When ScNi4Pd (F-43m) is calculated with r²SCAN, the cell volume is 303.6 Å³, the number of formula units Z is 4 and the volume per atom is 12.65 Å³. We ran r²SCAN on LiLuO2 (Pnma) and found that its cell volume is 186.6 Å³ and its number of formula units Z is 4. When cubic ScCrF6 (Fm-3m, #225) is calculated with r2SCAN+U, the cell volume (Z = 4) is 480.3 Å³. We ran r²SCAN on monoclinic Li2Ca2IrO6 (C2/m, #12) and found that its cell volume is 280.5 Å³ and its number of atoms in the cell is 22. We ran LDA on orthorhombic LiFeNbO4 (Imma, #74) and found that its cell volume (Z = 4) is 299.4 Å³. We ran SCAN on rock-salt InN and found that its cell volume is 100.1 Å³ and its number of atoms in the cell is 8. We ran PBEsol on rhombohedral KLi2LaCl6 (R3, #146) and found that its cell volume (hexagonal axes, 30 atoms) is 727.7 Å³ and its volume per atom is 24.26 Å³. We ran r²SCAN on Na2PtF6 (P321) and found that its cell volume (Z = 3) is 382.9 Å³ and its volume per atom is 14.18 Å³. When monoclinic LaSn (P2_1/m, #11) is calculated with SevenNet-l3i5 (machine-learned potential), the cell volume is 129.8 Å³ and the number of atoms in the cell is 4. When orthorhombic FeCo5Rh2 (Amm2, #38) is calculated with r²SCAN, the cell volume (Z = 2) is 189.4 Å³ and the volume per atom is 11.84 Å³. When tetragonal Li2TlI3 (P-4m2, #115) is calculated with PET-MAD-S 1.6 (machine-learned potential), the cell volume is 206.4 Å³, the number of atoms in the cell is 6 and the volume per atom is 34.39 Å³. When trigonal HgMg7S6Te2 (P3m1, #156) is calculated with PBEsol, the cell volume is 404.8 Å³ and the number of formula units Z is 1. We ran r²SCAN on cubic CuBeP (F-43m, #216) and found that its cell volume (12 atoms) is 150.8 Å³. We ran r²SCAN on Hf3Zr7 (Immm) and found that its cell volume (20 atoms) is 459.6 Å³. We ran r²SCAN on trigonal GdCu18In8Ga9O36 (P-3m1, #164) and found that its cell volume (Z = 1) is 892.1 Å³. We ran r²SCAN on Cd3Sc3As3SeS2 (Cm) and found that its cell volume is 657.8 Å³ and its number of formula units Z is 2.